First-principles data

P3-NaVS2 by r2SCAN → abs(CQ) for V 7.36 MHz, highest nuclear quadrupole resonance frequency of vanadium 1.50 MHz
Pd3Cd2In2 (space group R-3m, #166) by r2SCAN → 4d-projected local density of states at the Fermi level per eV per palladium atom 0.17, 4d-projected local density of states at the Fermi level per eV per cadmium atom 0.007, 5s-projected local density of states at the Fermi level per eV per indium atom 0.074, 5p-projected local density of states at the Fermi level per eV per indium atom 0.41
Mg2ZnGa (space group P4/mmm) by r2SCAN → wavelength of the dip in reflectivity 580 nm, dip reflectivity R_dip 65 %
Bi2Mn2O3S2 (space group I4/mmm, #139) by HSE06 → calculated minimum direct band gap 2.09 eV
IrS2 (space group Pnma), S vacancy, site 4c at 0.49 0.25 0.72, in the growth that favours it most by r2SCAN with HSE06 band edges (remark: further charges may be stable) → defect formation energy E^f for a mid-gap Fermi level 1.76 eV
scheelite lanthanum niobate, +1.5% uniaxial strain along [001] by G0W0+BSE (remark: doubtful) → Eb (lowest direct exciton) 0.930 eV, lowest bright exciton energy 5.842 eV, n(589 nm) with excitonic effects 2.092 [measured: unstrained LaNbO4 (C2/c): refractive index 2.2 (at 589 nm, greatest principal value)]
CsNaTe (space group P4/nmm, #129), sodium self-interstitial (Na_i) by r2SCAN+rVV10 with HSE06 band edges → (+1/0) defect level above the top of the valence band 2.84 eV, (+1/0) defect level below the bottom of the conduction band 0.06 eV
RuZn7 (space group Fm-3m), +2% uniaxial strain along [001] by r2SCAN (remark: doubtful) → ΔE vs. the undeformed cell 1.971 meV per atom
Sc6Ni16Ga7 (space group Fm-3m) by r2SCAN → density of states at the Fermi energy 0.77 per eV per atom
TlAg2AlSe4 (space group I-4, #82) by r2SCAN+rVV10 → mean Bader basin volume V_Bader of Tl 26.0 Å^3, mean Bader basin volume V_Bader of Ag 23.6 Å^3, mean Bader basin volume V_Bader of Al 6.4 Å^3, mean Bader basin volume V_Bader of Se 33.0 Å^3
LaPdZn2Al (space group Imm2, #44) by r2SCAN → number of 5d electrons per lanthanum atom in filled states 2.3, occupied La 5d band center relative to the Fermi level -2.16 eV, number of 4f electrons per lanthanum atom in filled states 0.2, occupied La 4f band center relative to the Fermi level -1.54 eV, number of 4d electrons per palladium atom in filled states 9.4, occupied Pd 4d band center relative to the Fermi level -3.44 eV
Hf0.48Y0.2Al0.17La0.15O1.74 glass by r2SCAN+rVV10 (remark: a learned potential made the glass) → harmonic vibrational heat capacity per unit mass at 100 K 0.141 J/(g K), harmonic vibrational heat capacity per unit mass at 150 K 0.210 J/(g K), harmonic vibrational heat capacity per unit mass at 200 K 0.263 J/(g K), harmonic vibrational heat capacity per unit mass at 250 K 0.303 J/(g K), harmonic vibrational heat capacity per unit mass at 300 K 0.332 J/(g K), harmonic vibrational heat capacity per unit mass at 400 K 0.370 J/(g K)